Calculations on TiAgF6 (space group Fm-3m, #225) with r2SCAN yield a unit cell volume of 535.1 Å³, a number of formula units Z of 4 and a volume per atom of 16.72 Å³.
With HSE06+D3, we obtain for scandium oxychloride (space group Pmmn, #59) a cell volume of 107.7 Å³, a number of formula units Z of 2 and a volume per atom of 17.95 Å³.
With rVV10, we obtain for AlCu (space group P63/mmc) a unit cell volume (Z = 2) of 62.74 Å³ and a volume per atom of 15.68 Å³.
With r2SCAN, we obtain for FeNiP (space group Pnma, #62) a conventional cell volume (12 atoms) of 130.4 Å³.
Calculations on Ba2Pt3 (space group P-3m1, #164) with HSE06 yield a volume of the conventional unit cell (Z = 1) of 171.7 Å³ and a volume per atom of 34.34 Å³.
Calculations on Ba4BiTe2Br (space group I4/mmm, #139) with HSE06 yield a conventional cell volume (16 atoms) of 697.4 Å³.
With MACE-MPA-0 (machine-learned potential), we obtain for Mn3AlC (space group Pm-3m, #221) a unit-cell volume of 56.47 Å³ and a number of formula units Z of 1.
Calculations on ordered Ge0.9Si0.1 (space group I-4m2, #119) with LDA yield a unit cell volume of 438.8 Å³, a number of atoms in the cell of 20 and a volume per atom of 21.94 Å³.
Calculations on BaCF (space group C2/m) with PET-MAD-S 1.6 (machine-learned potential) yield a volume of the unit cell of 258.2 Å³ and a number of atoms in the cell of 12.
With PBE0, we obtain for zinc telluride (space group P6_422, #181) a conventional cell volume of 155.8 Å³ and a number of atoms in the cell of 6.
With r2SCAN, we obtain for HfSi6C7 (space group Imm2, #44) a conventional cell volume of 308.8 Å³ and a number of formula units Z of 2.
With PBEsol, we obtain for Cu2InAlSe4 (space group Ama2, #40) a unit cell volume of 725.4 Å³, a number of formula units Z of 4 and a volume per atom of 22.67 Å³.
Calculations on Y3SbTe2 (space group Immm) with MACE-MPA-0 (machine-learned potential) yield a volume of the unit cell (Z = 2) of 356.2 Å³.
With r2SCAN, we obtain for SrMoAsO2 (space group P4/mmm) a unit-cell volume of 82.40 Å³ and a number of formula units Z of 1.
With MACE-MPA-0+D3(BJ) (machine-learned potential), we obtain for TaVO5 (space group Cm) a cell volume of 184.9 Å³, a number of formula units Z of 2 and a volume per atom of 13.21 Å³.
With PBEsol, we obtain for In2AsSb (space group P3m1, #156) a cell volume of 125.6 Å³ and a number of formula units Z of 1.
Calculations on Sn2Ge5Te2I10 (space group P-3m1) with r2SCAN+rVV10 yield a unit cell volume of 664.2 Å³ and a number of atoms in the cell of 19.
With r2SCAN, we obtain for ScZrZnAl (space group P4mm, #99) a unit-cell volume of 74.92 Å³ and a number of formula units Z of 1.
Calculations on cubic perovskite lanthanum aluminate with r2SCAN yield a cell volume V (5 atoms) of 54.25 Å³ and a volume per atom of 10.85 Å³.
Calculations on VWN (space group P4/nmm, #129) with WC yield a volume of the unit cell of 65.75 Å³ and a number of atoms in the cell of 6.
Calculations on Sc2PdAg (space group P4/mmm) with r2SCAN+SOC yield a cell volume V of 75.55 Å³ and a number of formula units Z of 1.
Calculations on SnGeSi2O8 (space group Cmm2, #35) with RPBE yield a unit cell volume of 234.6 Å³ and a number of formula units Z of 2.
Calculations on InB3P4 (space group P-4m2, #115) with GFN1-xTB (tight binding) yield a unit cell volume (Z = 1) of 120.2 Å³ and a volume per atom of 15.03 Å³.
With r2SCAN+rVV10, we obtain for InPS4 (space group I-4, #82) a unit cell volume of 288.5 Å³ and a number of atoms in the cell of 12.